Computed values

When ZrTiNi2Si2 (space group Amm2) is calculated with PBEsol, the volume of the conventional unit cell is 172.5 Å³ and the number of atoms in the cell is 12.

We ran r2SCAN on BeCd2Hg3Te6 (space group P3m1) and found that its volume of the conventional unit cell is 399.0 Å³ and its number of formula units Z is 1.